Calculated properties

We ran DFT (r2SCAN) on LiBa3TcO6 (C2/c) and found that its magnetisation μ0M is 0.14 T.
When MgMn2S4 (I41/amd) is calculated with DFT (r2SCAN), the DOS at the Fermi level is 0.27 per eV per atom.
We ran r2SCAN shifted to the HSE06 gap on Sr2Ga2S5 (Pbca) and found that its direct absorption onset at α = 1 μm⁻¹ is 3.81 eV, its calculated blueshift of the absorption onset from the bandgap is 0.09 eV, its direct absorption onset at α = 10 μm⁻¹ is 4.38 eV, its direct-transition absorption coefficient α(589 nm) is 0.00 per μm and its η_max of an ideal 0.5 μm thick solar cell (direct transitions only) is 0.3 %.
When Ni3AuIn5Sn3 (Cm) is calculated with SevenNet-0 (machine-learned potential), the formation energy per atom is -0.20 eV per atom.